Computed values

Crystal	Functional	Remark	Work of separation per unit area [J/m^2]
Ag (111)/AgAlTe₂ (101) interface	r2SCAN+rVV10	this method failed a lab check: work of separation	0.958